Calculated properties

Crystal; Functional; Metal–substrate distance [Å]
Pb (001)/baddeleyite-structured ZrO2 (−111) stack; r²SCAN+rVV10; 2.33